First-principles data

HSEsol predicts that RbAuTe (Pmma) has a unit-cell volume (Z = 2) of 215.2 Å³.
MACE-MPA-0+D3(BJ) (machine-learned potential) gives Pb$_{2}$ZrTiO$_{6}$ (P4/mmm) a unit-cell volume of 135.3 Å³ and a number of atoms in the cell of 10.
r2SCAN+U gives Mg$_{2}$Ni$_{3}$O$_{8}$ (C2/m) a unit-cell volume of 250.4 Å³ and a number of formula units Z of 2.
PBE+U predicts that Li$_{3}$BiNi$_{2}$O$_{6}$ (C2/m) has a unit-cell volume of 243.1 Å³ and a number of formula units Z of 2.